Calculations on Ca₂Pd₂Mg [Immm] with PET-OMAD-S (machine-learned potential) yield a lowest optical phonon frequency at Γ (imaginary shown as negative) of 91.18 cm^-1, a coefficient of linear expansion at room temperature averaged over the three principal axes of 14.53 ppm/°C, an average Grüneisen parameter at room temperature of 1.373, an isobaric heat capacity at room temperature of 121.05 J/(mol K) and an entropy at 298.15 K of 184.75 J/(mol K).